Computed values

formula  space group  case  method  remark  result
Be$_2$Ge$_2$AsP$_3$(11-1) surface  C2  outermost layer GeP, subsurface BeP, from the bulk band edges  HSE  -  surface IP 5.7 eV
Sm2SCl4  C2/c  (311) surface, ending in half a plane of Cl over half a plane of Cl and SCl, from the bulk band edges  r²SCAN  4f levels left out  surface IP 7.3 eV
Al$_4$SnO$_7$(210) surface  Pmn2$_1$  outermost layer AlO$_3$, subsurface Al, from the bulk band edges  r²SCAN  -  surface IP 7.1 eV
BiSbO$_2$S(130) surface  Cmc2$_1$  -  r²SCAN  -  surface IP 5.5 eV
Sr2InAlS5  Cmc21  (010) surface, ending in InS over S, from the bulk band edges  HSE  -  surface IP 6.6 eV
PbP7  P21/c  (011) surface, ending in P over Pb, from the bulk band edges  r²SCAN  -  surface IP 4.6 eV
CsAlSe2  Ama2  (110) surface, 8.3 Å film  N12-SX  -  surface IP 5.5 eV
Sb$_2$Se$_3$  -  2D form  WC  -  IP 5.2 eV